{"compound": "rhombohedral Hf3Si3N8", "space_group": "R3", "method": "SevenNet-0 (machine-learned potential)", "unit cell volume (hexagonal axes, 42 atoms) [Å³]": 502.9, "volume per atom [Å³]": 11.97}
{"compound": "zinc blende WN", "method": "PBE", "unit cell volume [Å³]": 100.3, "number of formula units Z": 4, "volume per atom [Å³]": 12.54}
{"compound": "LiMgInO3", "space_group": "Imm2", "method": "HSE06", "unit cell volume (12 atoms) [Å³]": 122.4}
{"compound": "monoclinic W2Ta5CsSi14N28", "space_group": "Pm", "method": "r²SCAN", "unit cell volume [Å³]": 678.0, "number of formula units Z": 1}
{"compound": "In2SbAlN4", "space_group": "I-4", "method": "PBE", "unit cell volume [Å³]": 244.2, "number of formula units Z": 2}
{"compound": "Ru2GaAl", "space_group": "Fm-3m", "method": "PET-OMAD-S (machine-learned potential)", "unit cell volume [Å³]": 211.9, "number of formula units Z": 4}
{"compound": "ScTe3", "space_group": "P21/m", "method": "r2SCAN+D3(BJ)", "unit cell volume [Å³]": 223.0, "number of atoms in the cell": 8}
{"compound": "trigonal ZnCd2Te3", "space_group": "P3m1", "method": "r²SCAN", "unit cell volume [Å³]": 197.8, "number of formula units Z": 1}
{"compound": "tetragonal Ni2PdRuSi2", "space_group": "P4mm", "method": "rMS-RPBEl", "unit cell volume [Å³]": 73.52, "number of formula units Z": 1}
{"compound": "monoclinic Ta4Ge3P", "space_group": "C2", "method": "MACE-MPA-0 (machine-learned potential)", "unit cell volume (16 atoms) [Å³]": 272.4}
{"compound": "tetragonal Al2AuZr2", "space_group": "P4/mbm", "method": "N12", "unit cell volume (10 atoms) [Å³]": 186.4, "volume per atom [Å³]": 18.64}
{"compound": "tetragonal MnU6", "space_group": "I4/mcm", "method": "r²SCAN", "unit cell volume [Å³]": 548.2, "number of atoms in the cell": 28, "volume per atom [Å³]": 19.58}
{"compound": "hexagonal Cu2Li", "space_group": "P6/mmm", "method": "PET-OMat-S (machine-learned potential)", "unit cell volume (Z = 1) [Å³]": 37.98, "volume per atom [Å³]": 12.66}
{"compound": "monoclinic Cl", "space_group": "C2/m", "method": "rev-vdW-DF2", "unit cell volume [Å³]": 215.7, "number of atoms in the cell": 8}
{"compound": "trigonal Ge4PbC3", "space_group": "P3m1", "method": "HSE06", "unit cell volume (Z = 1) [Å³]": 129.2, "volume per atom [Å³]": 16.15}
{"compound": "RbMg4Bi3", "space_group": "P4/mmm", "method": "PBE", "unit cell volume [Å³]": 268.7, "number of atoms in the cell": 8}
{"compound": "cristobalite-like BPO4", "method": "optB88-vdW", "unit cell volume (Z = 2) [Å³]": 124.5}
{"compound": "tetragonal InSe", "space_group": "I4/mcm", "method": "r2SCAN+rVV10", "unit cell volume [Å³]": 441.0, "number of formula units Z": 8}
{"compound": "orthorhombic Sc3S4", "space_group": "Cmmm", "method": "r²SCAN", "unit cell volume (Z = 2) [Å³]": 279.2, "volume per atom [Å³]": 19.94}
{"compound": "MgMnCl6", "space_group": "P312", "method": "PBEsol", "unit cell volume (8 atoms) [Å³]": 163.8}
{"compound": "cubic GeSe", "method": "PBEsol", "unit cell volume (8 atoms) [Å³]": 171.6}
{"compound": "Ti5Mo2C3N4", "space_group": "Imm2", "method": "PET-OMAD-S (machine-learned potential)", "unit cell volume (28 atoms) [Å³]": 270.1, "volume per atom [Å³]": 9.646}
{"compound": "tetragonal In2MgPo4", "space_group": "I-42m", "method": "r²SCAN", "unit cell volume (14 atoms) [Å³]": 541.8}
{"compound": "monoclinic PdCoSrP2", "space_group": "C2/m", "method": "r²SCAN", "unit cell volume [Å³]": 336.4, "number of atoms in the cell": 20, "volume per atom [Å³]": 16.82}